Computed values

crystal; space group; case; functional; −ΔE_rxn for CO2 uptake [eV per molecule]; gravimetric CO2 uptake in the first step [%]; −ΔE_rxn for H2O uptake [eV per molecule]; gravimetric H2O uptake in the first step [%]
SrCaSiO4; No. 62; species: CO2 H2O; DFT-r2SCAN; 1.71; 10.0; 0.77; 2.9